Simulation summary

[hybrid DFT (HSE06)] monoclinic HfB2O5 (P2_1/c, No. 14): calculated band gap Eg = 6.30 eV
[HISS] monoclinic Cu3BiSe4 (C2/m, No. 12): calculated band gap Eg = 0.00 eV